Simulation summary

Compound	Space group	Functional	Remark	Result
2H-molybdenum(IV) telluride	No. 194	r2SCAN+D4	-	cell volume V 155.3 Å³; number of formula units Z 2; volume per atom 25.88 Å³
SnSi<sub>6</sub>Ge<sub>7</sub>	No. 5	PET-OMat-S (machine-learned potential)	-	cell volume V 640.5 Å³; number of formula units Z 2
MgHg4Se4Te	I-4m2	DFT-LDA	-	cell volume V 575.8 Å³; number of formula units Z 2
AgO (argentic oxide)	No. 131	BEEF-vdW	-	cell volume V 61.94 Å³; number of formula units Z 2
Ge<sub>2</sub>HfTiO<sub>6</sub>	No. 107	DFT (PBEsol)	-	cell volume V (20 atoms) 259.9 Å³; volume per atom 13.00 Å³
AlInYLa	No. 44	r2SCAN meta-GGA	-	cell volume V (Z = 2) 217.8 Å³
BaZrTeO6	P-6c2	r2SCAN meta-GGA	-	cell volume V 291.6 Å³; number of atoms in the cell 18
ThO(TeO3)	P21/m	r2SCANh	-	cell volume V (12 atoms) 227.0 Å³
SrRhO6Cl	P312	DFT (PBEsol)	doubtful: two programs disagree under PBEsol	cell volume V 113.8 Å³; number of atoms in the cell 9
Heusler Ga<sub>2</sub>RhLi	-	r2SCAN meta-GGA	-	cell volume V (16 atoms) 216.8 Å³
HgI (dimercury diiodide)	No. 139	r2SCAN+D3(BJ)	-	cell volume V 287.1 Å³; number of atoms in the cell 8
Au<sub>5</sub>Ta	No. 123	SevenNet-l3i5 (machine-learned potential)	-	cell volume V (6 atoms) 107.5 Å³
hexagonal tantalum diboride	-	r2SCAN meta-GGA	-	cell volume V 27.42 Å³; number of formula units Z 1; volume per atom 9.141 Å³
pyrite-type magnesium ditelluride	-	HSEsol	-	cell volume V 341.6 Å³; number of formula units Z 4
PbBaSO<sub>6</sub>	No. 149	WC	-	cell volume V (9 atoms) 133.2 Å³
InZnIrZr	No. 216	PET-OMat-S (machine-learned potential)	-	cell volume V 283.1 Å³; number of atoms in the cell 16; volume per atom 17.69 Å³